Simulation summary

rhombohedral RhY₃O₆ (#148) was studied in r2SCAN, where its phonon entropy Sph(50 K) equals 10 J/(mol K), its phonon entropy Sph(100 K) equals 42 J/(mol K), its phonon entropy Sph(200 K) equals 123 J/(mol K), its phonon entropy Sph(298 K) equals 194 J/(mol K), its phonon entropy Sph(600 K) equals 347 J/(mol K) and its phonon entropy Sph(1000 K) equals 469 J/(mol K).
Within r2SCAN, orthorhombic SnAu₈Mg₂ (#71) is found to have a distance to the convex hull of 73 meV/atom, an energy of cohesion of 3.35 eV per atom, a density of states at the Fermi level of 0.29 per eV per atom, a Sommerfeld parameter γ from the bare DOS at EF of 7.5 mJ/(mol K²), a mass density of 14.31 g/cm³ and a formation energy per atom including spin-orbit coupling of -0.251 eV per atom.
Within r2SCAN, K2NaAlO3 (Cmme) is found to have an isochoric heat capacity CV at T = 50 K of 26.6 J/(mol K), an isochoric heat capacity CV at T = 100 K of 71.4 J/(mol K), an isochoric heat capacity CV at T = 200 K of 119.7 J/(mol K), an isochoric heat capacity CV at T = 298 K of 141.4 J/(mol K), an isochoric heat capacity CV at T = 600 K of 163.8 J/(mol K) and an isochoric heat capacity CV at T = 1000 K of 170.8 J/(mol K).
Within r2SCAN, tetragonal Ag₃YLa₂ (#123) is found to have a distance to the convex hull of 9 meV/atom, an energy of cohesion of 3.71 eV per atom, a density of states at the Fermi level of 0.74 per eV per atom, a Sommerfeld parameter γ from the bare DOS at EF of 10.44 mJ/(mol K²) and a mass density of 7.24 g/cm³.